Within r²SCAN, the (111) surface of CaBe13 in Fm-3c (ending in half a plane of Ca over 3 Be) is found to have a work function φ of 3.77 eV.

Within r²SCAN, the (0001) surface plane of Mo2WO8 in P-3m1 is found to have a work function φ of 5.86 eV.

Within r²SCAN, the (0001) surface of HfMnGe in P-62m (ending in Hf3Ge over Mn3Ge2) is found to have a work function φ of 4.00 eV.

Within LDA, the (110) surface plane of Al4PdSi in I41/amd (4.2 Å thin film) is found to have a work function φ of 4.41 eV.

The (100) surface plane of NiLaGeN in P4/nmm (7.6 Å thin film) was studied in r²SCAN, where its work function φ equals 2.81 eV.

Within r²SCAN, the (101) surface plane of Zn3Rh4Hf in P4/mmm (terminated by half a layer of Zn, with 2 Rh beneath) is found to have a work function φ of 4.50 eV.

The (10-14) surface plane of Na4F in R-3m was studied in r²SCAN, where its work function φ equals 2.65 eV.

The (321) surface plane of Mg2LaLi in Fm-3m was studied in r²SCAN, where its work function φ equals 2.96 eV.

The (10-13) surface plane of Zn3Ag2Y in P6/mmm was studied in r²SCAN, where its work function φ equals 4.03 eV.

The (107) surface plane of Cu6Ca2P5 in I4/mmm (Cu-terminated, with CuP beneath) was studied in r²SCAN, where its work function φ equals 4.17 eV.

Within r²SCAN, the (100) surface plane of CdPtRb2 in Cmcm is found to have a work function φ of 1.61 eV.

The (111) surface plane of Ga2Sc6O in Fm-3m (Sc3Ga-terminated, with Sc3Ga beneath) was studied in r²SCAN, where its work function φ equals 3.57 eV.

The (01-18) surface plane of Au4Pt in R-3m was studied in r²SCAN, where its work function φ equals 5.23 eV.

Within LDA, the (110) surface plane of AgZr2Sc2 in I4/mmm (6.7 Å thin film) is found to have a work function φ of 3.61 eV.

The (101) surface of NbGa3 in I4/mmm (ending in Ga over Nb) was studied in r²SCAN, where its work function φ equals 4.49 eV.

The (100) surface plane of MnSn2 (manganese distannide) in I4/mcm (Sn-terminated, with Sn beneath) was studied in r²SCAN, where its work function φ equals 4.21 eV.

Within r²SCAN, the (103) surface plane of Ta2Si (ditantalum silicide) in I4/mcm is found to have a work function φ of 4.13 eV.

The (110) surface of HfFeRhGa in F-43m (ending in HfFeRhGa over HfFeRhGa) was studied in r²SCAN, where its work function φ equals 4.41 eV.

The (100) surface plane of B19 IrMo (IrMo-terminated, with IrMo beneath) was studied in r²SCAN, where its work function φ equals 4.81 eV.

The (100) surface plane of W2La2Si2C in C2/m (terminated by half a layer of La, with C beneath) was studied in r²SCAN, where its work function φ equals 2.28 eV.

Within r²SCAN, the (100) surface of MnB4 in Pnnm (ending in Mn over B) is found to have a work function φ of 4.02 eV.

The (001) surface plane of La2I5 in P21/m (14.7 Å thin film) was studied in PBEsol, where its work function φ equals 4.07 eV.

The (100) surface of Mo2Si in I4/mcm (ending in Mo over Si) was studied in r²SCAN, where its work function φ equals 4.09 eV.

Within r²SCAN, the (01-12) surface plane of mu-Ni7Ta6 is found to have a work function φ of 4.35 eV.